Calculated properties

1. MgAl2Se4 (Fd-3m): HSEsol magnetic moment per atom 0.00 μB/atom
2. orthorhombic ZrCrB2 (Pnma): a learned potential, which relaxed it where DFT didn't volume of the structure optimised with an ML potential alone 10.80 Å^3/atom, formation energy of the structure optimised solely with a machine-learnt potential -0.620 eV per atom, MLIP E_hull (MLIP-relaxed structure) 189 meV per atom
3. CoCrO3 (Pnma): r2SCAN+U mass density 5.59 g/cm³, ΔE vs. competing phases 136 meV per atom, total density of states (TDOS) at EF 0.28 per eV per atom
4. HgMgBi (P4/nmm): DFT (r2SCAN) cell volume per atom 26.3 Å^3/atom